Within r²SCAN, Ga₂Ir₃B (Pmm2, #25) is found to have an absorption cross section per unit volume of a small sphere in water from 400 to 700 nm of 13 μm²/μm³ and an absorption cross section per unit volume of a small sphere in water from 700 to 1350 nm of 8.2 μm²/μm³.
Within r²SCAN, MoWB (Fmmm, #69) is found to have an absorption cross section per unit volume of a small sphere in water from 400 to 700 nm of 11 μm²/μm³ and an absorption cross section per unit volume of a small sphere in water from 700 to 1350 nm of 5.4 μm²/μm³.
Within r²SCAN, Au₂ZrSc (Pm, #6) is found to have an absorption cross section per unit volume of a small sphere in water from 400 to 700 nm of 19 μm²/μm³ and an absorption cross section per unit volume of a small sphere in water from 700 to 1350 nm of 5.3 μm²/μm³.
Within r²SCAN, Sc3CuSi2 (Pnma) is found to have an absorption cross section per unit volume of a small sphere in water from 400 to 700 nm of 19 μm²/μm³ and an absorption cross section per unit volume of a small sphere in water from 700 to 1350 nm of 4.7 μm²/μm³.
Cu₃GeSe₂S₂ (C2, #5) was studied in r²SCAN, where its absorption cross section per unit volume of a small sphere in water from 400 to 700 nm equals 9.8 μm²/μm³ and its absorption cross section per unit volume of a small sphere in water from 700 to 1350 nm equals 14 μm²/μm³.
CaAuZn2 (Cmcm) was studied in r²SCAN, where its absorption cross section per unit volume of a small sphere in water from 400 to 700 nm equals 24 μm²/μm³ and its absorption cross section per unit volume of a small sphere in water from 700 to 1350 nm equals 3.0 μm²/μm³.
Within r2SCAN+rVV10, RaSrAs6 (Cm) is found to have an absorption cross section per unit volume of a small sphere in water from 400 to 700 nm of 7.3 μm²/μm³ and an absorption cross section per unit volume of a small sphere in water from 700 to 1350 nm of 2.1 μm²/μm³.
Within r²SCAN, Fe₅V₃ (Im3̄m, #229) is found to have an absorption cross section per unit volume of a small sphere in water from 400 to 700 nm of 10 μm²/μm³ and an absorption cross section per unit volume of a small sphere in water from 700 to 1350 nm of 4.4 μm²/μm³.
AuY₃N (Pm3̄m, #221) was studied in r²SCAN, where its absorption cross section per unit volume of a small sphere in water from 400 to 700 nm equals 18 μm²/μm³ and its absorption cross section per unit volume of a small sphere in water from 700 to 1350 nm equals 10 μm²/μm³.
Cu2NiSi (I-4m2) was studied in r²SCAN, where its absorption cross section per unit volume of a small sphere in water from 400 to 700 nm equals 21 μm²/μm³ and its absorption cross section per unit volume of a small sphere in water from 700 to 1350 nm equals 6.5 μm²/μm³.
Within r²SCAN, SrCaLa2Pt (P4/mmm) is found to have an absorption cross section per unit volume of a small sphere in water from 400 to 700 nm of 32 μm²/μm³ and an absorption cross section per unit volume of a small sphere in water from 700 to 1350 nm of 7.0 μm²/μm³.
Within r²SCAN, Y3BC3 (P4/mmm) is found to have an absorption cross section per unit volume of a small sphere in water from 400 to 700 nm of 11 μm²/μm³ and an absorption cross section per unit volume of a small sphere in water from 700 to 1350 nm of 6.3 μm²/μm³.
MoAs (P6̄m2, #187) was studied in r²SCAN, where its absorption cross section per unit volume of a small sphere in water from 400 to 700 nm equals 11 μm²/μm³ and its absorption cross section per unit volume of a small sphere in water from 700 to 1350 nm equals 6.1 μm²/μm³.
NiEr₃Si₃ (C2/m, #12) was studied in r²SCAN, where its absorption cross section per unit volume of a small sphere in water from 400 to 700 nm equals 14 μm²/μm³ and its absorption cross section per unit volume of a small sphere in water from 700 to 1350 nm equals 7.1 μm²/μm³.
Sn₄Pd₄Ba₃ (Immm, #71) was studied in r²SCAN, where its absorption cross section per unit volume of a small sphere in water from 400 to 700 nm equals 35 μm²/μm³ and its absorption cross section per unit volume of a small sphere in water from 700 to 1350 nm equals 6.1 μm²/μm³.
Mo₃Cu₂Se₄ (P1̄, #2) was studied in r²SCAN, where its absorption cross section per unit volume of a small sphere in water from 400 to 700 nm equals 6.4 μm²/μm³ and its absorption cross section per unit volume of a small sphere in water from 700 to 1350 nm equals 2.0 μm²/μm³.